Calculated properties

VPd3Cu2 [P4/mmm]
functional: r2SCAN meta-GGA
bulk modulus: 170 GPa